Computed values

With r2SCAN, we obtain for the (11-23) surface of NiAs-type MnSb a surface energy per unit area of 0.79 J/m^2.
Calculations on the (100) surface of Al₄Ca in I4/mmm (t_film = 8.6 Å) with PBEsol+D4 yield a surface energy per unit area of 1.04 J/m^2.
With TM, we obtain for the (010) surface of GePtTe in Pca2₁ (t_film = 18.9 Å) (remark: doubtful: it includes the strain energy of another functional's geometry) a surface energy per unit area of 0.80 J/m^2.
With r2SCAN, we obtain for the (100) surface of CeNi₂Sn₂ in P4/nmm a surface energy per unit area of 1.15 J/m^2.